Simulation summary

formula	symmetry	functional	density of states at the Fermi level [per eV per atom]
La4NiGa12	Im-3m	r²SCAN	0.21
Sr2YMn2O7	P2_1/m	r2SCAN+U	0.078
Sc2Ni4AlGe3	P-4m2	r²SCAN	0.53
TaW4Mo3	Pmmm	r²SCAN	0.39
Mg2ZrFe9	R-3m	r²SCAN	0.62
Sr2MgRuO6	R-3	r²SCAN	0.37
Sr2Pt2Zn	C2/c	r²SCAN	0.34
YNi12B6	Cmc21	r²SCAN	0.45
MnNb3Se6	P6_322	r²SCAN	0.36
Pd12Ga3Al	P4/mmm	r²SCAN	0.79
LaY2Pd9	P4/mmm	r²SCAN	0.26
Sc4RuRh3	I4/mmm	r²SCAN	0.30